Calculated properties

Task: estimate the r2SCAN meta-GGA result for WMgSe4 [P2/c].
Answer: avg. 1NN shell distance (Se site) 2.552 Å

Task: estimate the rVV10 result for BiSb3Se6 [Cm].
Answer: avg. 1NN shell distance (Se site) 2.968 Å

Q: What does r2SCAN meta-GGA give for AgLaCaSe3 [P21/m]?
A: The avg. 1NN shell distance (Se site) is 2.920 Å.